Computed values

At the DFT (r2SCAN) level, Sr3Ga2NbO9 (strontium gallium niobium oxide) (#164) shows an elastic constant (C11) of 287 GPa, an elastic constant (C12) of 111 GPa, an elastic constant (C13) of 111 GPa, an elastic constant (C33) of 294 GPa, an elastic constant (C44) of 89.1 GPa and an elastic constant (C14) of 1.5 GPa.